DFT results

When the rubidium terbium molybdenum oxide RbTbMo2O8 (space group P-3m1) is calculated with r²SCAN shifted to the HSE06 gap, the zero-frequency electronic refractive index is 1.78, the electronic dielectric constant is 3.17, the n(589 nm) is 1.82, the long-wavelength refractive-index anisotropy is 0.042, the birefringence (λ = 589 nm) is 0.043 and the Abbe number V_d is 31.

When ordered SrZr0.25Ti0.75O3 (space group P4/mmm) is calculated with r²SCAN shifted to the HSE06 gap, the zero-frequency electronic refractive index is 2.15, the electronic dielectric constant is 4.62, the n(589 nm) is 2.22, the long-wavelength refractive-index anisotropy is 0.014, the birefringence (λ = 589 nm) is 0.014 and the Abbe number V_d is 21.

When FrIF2 (space group R-3m) is calculated with r²SCAN shifted to the HSE06 gap with spin–orbit coupling, the zero-frequency electronic refractive index is 1.59, the electronic dielectric constant is 2.53, the n(589 nm) is 1.61, the long-wavelength refractive-index anisotropy is 0.197, the birefringence (λ = 589 nm) is 0.212 and the Abbe number V_d is 37.

We ran r²SCAN+rVV10 shifted to the HSE06 gap on the strontium bismuth antimonide Sr6Bi3Sb (space group P21/c) and found that its zero-frequency electronic refractive index is 2.99, its electronic dielectric constant is 8.96, its n(589 nm) is 3.66, its long-wavelength refractive-index anisotropy is 0.070, its birefringence (λ = 589 nm) is 0.444 and its direct absorption onset at α = 1 μm⁻¹ is 1.05 eV.

When BaSr2TeO6 (space group R-3) is calculated with r²SCAN shifted to the HSE06 gap, the zero-frequency electronic refractive index is 1.82, the electronic dielectric constant is 3.31, the n(589 nm) is 1.85, the long-wavelength refractive-index anisotropy is 0.019, the birefringence (λ = 589 nm) is 0.020 and the Abbe number V_d is 46.

We ran r²SCAN shifted to the HSE06 gap on RbPbClF2 (space group Cmcm) and found that its zero-frequency electronic refractive index is 1.73, its electronic dielectric constant is 2.98, its n(589 nm) is 1.76, its long-wavelength refractive-index anisotropy is 0.025, its birefringence (λ = 589 nm) is 0.026 and its Abbe number V_d is 34.

We ran r²SCAN+U shifted to the HSE06 gap on the barium iron fluoride BaFeF5 (space group C2/c) and found that its zero-frequency electronic refractive index is 1.55, its electronic dielectric constant is 2.39, its n(589 nm) is 1.56, its long-wavelength refractive-index anisotropy is 0.016, its birefringence (λ = 589 nm) is 0.019 and its Abbe number V_d is 50.

We ran r²SCAN+rVV10 shifted to the HSE06 gap on (C4N2S6F4)(AsF6)2 (space group P-1) and found that its zero-frequency electronic refractive index is 2.19, its electronic dielectric constant is 4.80, its long-wavelength refractive-index anisotropy is 0.965, its birefringence (λ = 589 nm) is 2.108 and its direct absorption onset at α = 1 μm⁻¹ is 1.23 eV.